Calculated properties

At the r2SCAN+rVV10 level, RuY<sub>3</sub>I<sub>3</sub> (P2<sub>1</sub>/m) shows an energy above the ground-state hull of 0.0 meV/atom, a cohesive energy per atom of 4.58 eV per atom, a density of states at the Fermi level of 0.28 per eV per atom, an unenhanced Sommerfeld coefficient γ of 4.55 mJ/(mol K²), a volumetric mass density of 5.63 g/cm³ and a ΔH<sub>f</sub> (incl. SOC) of -1.131 eV per atom. At the r²SCAN level, Ru<sub>6</sub>MgSi<sub>5</sub> (Immm) shows an energy above the ground-state hull of 0.0 meV/atom, a cohesive energy per atom of 5.87 eV per atom, a density of states at the Fermi level of 0.21 per eV per atom, an unenhanced Sommerfeld coefficient γ of 6.1 mJ/(mol K²) and a volumetric mass density of 8.50 g/cm³. At the r2SCAN+rVV10 level, BiEu<sub>2</sub>Ba<sub>2</sub>SbO (I4mm) shows an energy above the ground-state hull of 0.0 meV/atom, a cohesive energy per atom of 4.33 eV per atom, a density of states at the Fermi level of 0.08 per eV per atom, an unenhanced Sommerfeld coefficient γ of 1.33 mJ/(mol K²), a volumetric mass density of 6.85 g/cm³ and a ΔH<sub>f</sub> (incl. SOC) of -1.837 eV per atom. According to r²SCAN, TiCu<sub>3</sub>Se<sub>4</sub> (P-43m) has an energy above the ground-state hull of 0.0 meV/atom, a cohesive energy per atom of 3.95 eV per atom, a density of states at the Fermi level of 1.10 per eV per atom, an unenhanced Sommerfeld coefficient γ of 20.72 mJ/(mol K²) and a volumetric mass density of 5.16 g/cm³. At the r²SCAN level, La2PdPt4Si3 (P-4m2) shows an energy above the ground-state hull of 80 meV/atom, a cohesive energy per atom of 5.93 eV per atom, a density of states at the Fermi level of 0.56 per eV per atom, an unenhanced Sommerfeld coefficient γ of 13.3 mJ/(mol K²), a volumetric mass density of 11.07 g/cm³ and a ΔH<sub>f</sub> (incl. SOC) of -1.049 eV per atom. At the r²SCAN level, Al<sub>2</sub>Cu<sub>2</sub>PdNiTi<sub>2</sub> (P-4m2) shows an energy above the ground-state hull of 1 meV/atom, a cohesive energy per atom of 4.67 eV per atom, a density of states at the Fermi level of 0.44 per eV per atom, an unenhanced Sommerfeld coefficient γ of 8.32 mJ/(mol K²) and a volumetric mass density of 6.76 g/cm³. At the r²SCAN level, Pt<sub>2</sub>CeBaAs<sub>2</sub> (P-3m1) shows an energy above the ground-state hull of 0.0 meV/atom, a cohesive energy per atom of 5.15 eV per atom, a density of states at the Fermi level of 0.82 per eV per atom, an unenhanced Sommerfeld coefficient γ of 11.64 mJ/(mol K²), a volumetric mass density of 9.48 g/cm³ and a ΔH<sub>f</sub> (incl. SOC) of -1.274 eV per atom. At the r²SCAN level, NiMgP (Pnma) shows an energy above the ground-state hull of 23 meV/atom, a cohesive energy per atom of 3.90 eV per atom, a density of states at the Fermi level of 0.42 per eV per atom, an unenhanced Sommerfeld coefficient γ of 3.00 mJ/(mol K²) and a volumetric mass density of 4.70 g/cm³. According to r²SCAN, Y<sub>6</sub>CO<sub>5</sub> (C2/m) has an energy above the ground-state hull of 83 meV/atom, a cohesive energy per atom of 6.61 eV per atom, a density of states at the Fermi level of 0.26 per eV per atom, an unenhanced Sommerfeld coefficient γ of 7.4 mJ/(mol K²) and a volumetric mass density of 6.07 g/cm³. At the r2SCAN+U level, quadruple perovskite Mn<sub>4</sub>Cu<sub>3</sub>YbO<sub>12</sub> shows an energy above the ground-state hull of 13 meV/atom, a density of states at the Fermi level of 0.35 per eV per atom, an unenhanced Sommerfeld coefficient γ of 16.4 mJ/(mol K²), a volumetric mass density of 6.79 g/cm³ and a ΔH<sub>f</sub> (incl. SOC) of -1.803 eV per atom. According to r²SCAN, NiNb<sub>4</sub>Si (I422) has an energy above the ground-state hull of 9 meV/atom, a cohesive energy per atom of 6.28 eV per atom, a density of states at the Fermi level of 0.83 per eV per atom, an unenhanced Sommerfeld coefficient γ of 11.64 mJ/(mol K²) and a volumetric mass density of 7.95 g/cm³. At the r²SCAN level, ScAlGe2 (P4/mmm) shows an energy above the ground-state hull of 136 meV/atom, a cohesive energy per atom of 4.19 eV per atom, a density of states at the Fermi level of 0.45 per eV per atom, an unenhanced Sommerfeld coefficient γ of 4.28 mJ/(mol K²) and a volumetric mass density of 5.14 g/cm³. At the r²SCAN level, V3Mo3Si2 (Pmm2) shows an energy above the ground-state hull of 30 meV/atom, a cohesive energy per atom of 5.52 eV per atom, a density of states at the Fermi level of 0.37 per eV per atom, an unenhanced Sommerfeld coefficient γ of 7.04 mJ/(mol K²) and a volumetric mass density of 7.54 g/cm³. At the r²SCAN level, ordered Ta<sub>0.5</sub>Nb<sub>0.5</sub>Mo (P4/mmm) shows an energy above the ground-state hull of 1 meV/atom, a cohesive energy per atom of 6.58 eV per atom, a density of states at the Fermi level of 0.55 per eV per atom, an unenhanced Sommerfeld coefficient γ of 2.60 mJ/(mol K²), a volumetric mass density of 11.61 g/cm³ and a ΔH<sub>f</sub> (incl. SOC) of -0.168 eV per atom. At the r²SCAN level, Ir<sub>4</sub>Ru<sub>4</sub>Ni (I4/mmm) shows an energy above the ground-state hull of 47 meV/atom, a cohesive energy per atom of 6.48 eV per atom, a density of states at the Fermi level of 0.84 per eV per atom, an unenhanced Sommerfeld coefficient γ of 17.91 mJ/(mol K²), a volumetric mass density of 16.77 g/cm³ and a ΔH<sub>f</sub> (incl. SOC) of -0.009 eV per atom. According to r²SCAN, Sr2CaTaO6 (P21/c) has an energy above the ground-state hull of 89 meV/atom, a cohesive energy per atom of 6.12 eV per atom, a density of states at the Fermi level of 0.42 per eV per atom, an unenhanced Sommerfeld coefficient γ of 9.9 mJ/(mol K²), a volumetric mass density of 5.70 g/cm³ and a ΔH<sub>f</sub> (incl. SOC) of -3.050 eV per atom. According to r²SCAN, Sn<sub>4</sub>Mg<sub>3</sub>ScBa<sub>2</sub> (P-4m2) has an energy above the ground-state hull of 35 meV/atom, a cohesive energy per atom of 3.23 eV per atom, a density of states at the Fermi level of 0.29 per eV per atom, an unenhanced Sommerfeld coefficient γ of 6.8 mJ/(mol K²), a volumetric mass density of 4.83 g/cm³ and a ΔH<sub>f</sub> (incl. SOC) of -0.605 eV per atom. According to r²SCAN, Zr3Ni2Pt2As4 (Pm) has an energy above the ground-state hull of 78 meV/atom, a cohesive energy per atom of 5.38 eV per atom, a density of states at the Fermi level of 0.26 per eV per atom, an unenhanced Sommerfeld coefficient γ of 6.6 mJ/(mol K²), a volumetric mass density of 9.48 g/cm³ and a ΔH<sub>f</sub> (incl. SOC) of -0.890 eV per atom. At the r²SCAN level, Fe<sub>2</sub>Sc<sub>2</sub>Ge<sub>2</sub>C (C2/m) shows an energy above the ground-state hull of 0.0 meV/atom, a cohesive energy per atom of 5.21 eV per atom, a density of states at the Fermi level of 0.35 per eV per atom, an unenhanced Sommerfeld coefficient γ of 5.81 mJ/(mol K²) and a volumetric mass density of 5.77 g/cm³. At the r²SCAN level, Zn<sub>7</sub>Cu<sub>5</sub>Mg (Imm2) shows an energy above the ground-state hull of 26 meV/atom, a cohesive energy per atom of 2.54 eV per atom, a density of states at the Fermi level of 0.21 per eV per atom, an unenhanced Sommerfeld coefficient γ of 6.2 mJ/(mol K²) and a volumetric mass density of 7.49 g/cm³. At the r²SCAN level, Zr<sub>2</sub>PuPaN<sub>4</sub> (P2/m) shows an energy above the ground-state hull of 19 meV/atom, a cohesive energy per atom of 6.86 eV per atom, a density of states at the Fermi level of 0.52 per eV per atom, an unenhanced Sommerfeld coefficient γ of 9.84 mJ/(mol K²), a volumetric mass density of 11 g/cm³ and a ΔH<sub>f</sub> (incl. SOC) of -1.845 eV per atom. At the r²SCAN level, La2Ni2Sb (P4/mbm) shows an energy above the ground-state hull of 152 meV/atom, a cohesive energy per atom of 4.57 eV per atom, a density of states at the Fermi level of 0.73 per eV per atom, an unenhanced Sommerfeld coefficient γ of 8.65 mJ/(mol K²), a volumetric mass density of 7.68 g/cm³ and a ΔH<sub>f</sub> (incl. SOC) of -0.633 eV per atom. According to r²SCAN, CuCoMn4S8 (F-43m) has an energy above the ground-state hull of 5 meV/atom, a cohesive energy per atom of 4.04 eV per atom, a density of states at the Fermi level of 0.31 per eV per atom, an unenhanced Sommerfeld coefficient γ of 10.4 mJ/(mol K²) and a volumetric mass density of 4.10 g/cm³. At the r²SCAN level, Sr2Pd4Zn3Ge (P-4m2) shows an energy above the ground-state hull of 72 meV/atom, a cohesive energy per atom of 3.44 eV per atom, a density of states at the Fermi level of 0.50 per eV per atom, an unenhanced Sommerfeld coefficient γ of 11.7 mJ/(mol K²) and a volumetric mass density of 7.33 g/cm³. At the r²SCAN level, Pt<sub>6</sub>RhNi<sub>5</sub> (Immm) shows an energy above the ground-state hull of 8 meV/atom, a cohesive energy per atom of 5.34 eV per atom, a density of states at the Fermi level of 0.87 per eV per atom, an unenhanced Sommerfeld coefficient γ of 24.5 mJ/(mol K²), a volumetric mass density of 16.19 g/cm³ and a ΔH<sub>f</sub> (incl. SOC) of -0.104 eV per atom. According to r2SCAN+rVV10, BiAuPtBaSb (P2<sub>1</sub>/m) has an energy above the ground-state hull of 8 meV/atom, a cohesive energy per atom of 4.25 eV per atom, a density of states at the Fermi level of 0.33 per eV per atom, an unenhanced Sommerfeld coefficient γ of 3.90 mJ/(mol K²), a volumetric mass density of 11 g/cm³ and a ΔH<sub>f</sub> (incl. SOC) of -0.710 eV per atom. According to r²SCAN, Sn<sub>13</sub>Fe<sub>2</sub> (P-1) has an energy above the ground-state hull of 204 meV/atom, a cohesive energy per atom of 3.24 eV per atom, a density of states at the Fermi level of 0.44 per eV per atom, an unenhanced Sommerfeld coefficient γ of 15.5 mJ/(mol K²), a volumetric mass density of 6.86 g/cm³ and a ΔH<sub>f</sub> (incl. SOC) of 0.206 eV per atom. According to r²SCAN, Sc<sub>6</sub>CP<sub>3</sub> (P2<sub>1</sub>/c) has an energy above the ground-state hull of 66 meV/atom, a cohesive energy per atom of 5.37 eV per atom, a density of states at the Fermi level of 0.63 per eV per atom, an unenhanced Sommerfeld coefficient γ of 14.9 mJ/(mol K²) and a volumetric mass density of 3.43 g/cm³. According to r²SCAN, In<sub>2</sub>IrBa (Cmcm) has an energy above the ground-state hull of 0.0 meV/atom, a cohesive energy per atom of 3.99 eV per atom, a density of states at the Fermi level of 0.48 per eV per atom, an unenhanced Sommerfeld coefficient γ of 4.48 mJ/(mol K²), a volumetric mass density of 8.81 g/cm³ and a ΔH<sub>f</sub> (incl. SOC) of -0.494 eV per atom. At the r2SCAN+U+rVV10 level, CoTl<sub>3</sub>Cl<sub>6</sub> (Cmc2<sub>1</sub>) shows an energy above the ground-state hull of 124 meV/atom, a density of states at the Fermi level of 0.46 per eV per atom, an unenhanced Sommerfeld coefficient γ of 10.8 mJ/(mol K²), a volumetric mass density of 4.98 g/cm³ and a ΔH<sub>f</sub> (incl. SOC) of -0.923 eV per atom. At the r²SCAN level, Pd<sub>6</sub>NiTa<sub>2</sub> (P4<sub>2</sub>/mnm) shows an energy above the ground-state hull of 34 meV/atom, a cohesive energy per atom of 5.42 eV per atom, a density of states at the Fermi level of 0.48 per eV per atom, an unenhanced Sommerfeld coefficient γ of 10.17 mJ/(mol K²), a volumetric mass density of 13.23 g/cm³ and a ΔH<sub>f</sub> (incl. SOC) of -0.405 eV per atom. According to r²SCAN, InCuY<sub>4</sub> (P2<sub>1</sub>/m) has an energy above the ground-state hull of 53 meV/atom, a cohesive energy per atom of 4.08 eV per atom, a density of states at the Fermi level of 0.66 per eV per atom, an unenhanced Sommerfeld coefficient γ of 9.36 mJ/(mol K²) and a volumetric mass density of 5.47 g/cm³.